DFT results

[PET-OMATPES (a learned potential that was trained on r2SCAN), at its own relaxed structure and not DFT's] TaCl3 (C2/m): formation energy = -1.43 eV per atom [measured: TaCl3 (cubic): formation enthalpy = -552.3 kJ/mol (298 K)]
[DFT-r2SCAN] tetragonal NdMg₁₂ (I4/mmm) (remark: 4f levels left out): theoretical band gap = 0.00 eV
[r2SCAN+U shifted to the HSE06 gap] monoclinic In₃UI₂Br₆ (C2/m): theoretical onset above band gap = 0.08 eV, onset of direct absorption at 10 per μm = 1.79 eV, direct absorption at 589 nm = 18 per μm, efficiency of an ideal solar cell 0.5 μm thick by direct absorption = 14.4 %
[BEEF-vdW] monoclinic Sn₅HgSe₆ (C2/m) (remark: doubtful: it includes the strain energy of another functional's geometry): formation energy = -0.35 eV per atom